PBEsol+DMFT at 600 K, paramagnetic predicts that Na2Mn3I8 (R-3m) has a maximum instantaneous local moment along a single axis (DMFT) of 4.87 μB, a maximum persistent local magnetic moment along one axis in the paramagnetic state (DMFT) of 4.9 μB and a DMFT band gap in the paramagnetic phase of 4.0 eV.